First-principles data

formula	symmetry	theory	conventional cell volume [Å³]	number of atoms in the cell
Fe3Co4Cu	Im-3m	r2SCAN	181.1	16